Computed values

* triclinic Cu1 O7 S2 [P1̄]: GAM largest spin moment on one atom 0.627 μB
* (100)-oriented α-BaZn₂As₂ surface [Pnma], terminated by half a layer of Ba over As, Zn, Zn, As, As, Zn, Zn, As, 2 Ba and As, from the bulk band edges: HSE06 surface ionization energy 2.74 eV
* orthorhombic Ge1 Mg2 N4 Si1 [Pmn2₁]: r2SCANh electronic permittivity 4.25, lowest optical vibration at Γ 171 cm⁻¹, highest vibration at Γ, with the longitudinal shift 975 cm⁻¹
* Zn3(AsO4)2·8H2O [C2/m]: r2SCAN+rVV10 mean electron effective mass 0.44 electron masses